Calculated properties

Compound & Space group & Functional & Calculated total gap width in the non-metallic spin channel [eV] \\
\hline
Sr2CuRhO6 & I4/m & r²SCAN & 2.21 \\
BiFeIrO6 & P-31c & r²SCAN & 0.29 \\